formula  space group  theory  result
MgV2Te4  No. 12  SOGGA  volume of the unit cell 338.5 Å³; number of formula units Z 2; volume per atom 24.18 Å³
CaMgH4  No. 11  PBE  volume of the unit cell 128.7 Å³; number of formula units Z 2